Simulation summary

[r2SCAN meta-GGA] AcBO3 (R3m): energy of formation = -3.3 eV per atom
[r2SCAN+rVV10] BiAuO2 (R-3m): energy of formation = -0.7 eV per atom
[r2SCAN meta-GGA] K₂VH₇ (P3m1, trigonal), nonmagnetic calculation: energy of formation = 0.0 eV per atom
[r2SCAN+U] KCrI2F2 (P-62m): energy of formation = -2.0 eV per atom
[r2SCAN meta-GGA] Ta7Ga (P4/mmm): energy of formation = -0.1 eV per atom
[r2SCAN+rVV10] Na₄CuAuSb₂ (Pnnm, orthorhombic): energy of formation = -0.4 eV per atom
[rSCAN] Hf₂Ga (I4/mcm, tetragonal) (remark: doubtful: it includes the strain energy of another functional's geometry): energy of formation = -0.5 eV per atom
[PET-OMAD-S (machine-learned potential)] ZrTi3N4 (Pm-3m): energy of formation = -1.9 eV per atom
[r2SCAN+rVV10] Cs2Rh3Nb3Te12 (Pm): energy of formation = -0.6 eV per atom
[r2SCAN meta-GGA] RbBS₂ (R-3c, rhombohedral): energy of formation = -1.0 eV per atom
[GGA-PBE] YCoO3 (Pnma): energy of formation = -2.3 eV per atom
[r2SCAN+rVV10] Cs3Au2N3 (P-3m1): energy of formation = -0.2 eV per atom